[r²SCAN] Mg5Ta3N8 (R-3m, no. 166): smallest cell that fits diamond(001) within 2% = 184 Å², strain at the best simple match to diamond(001) = 18.2 %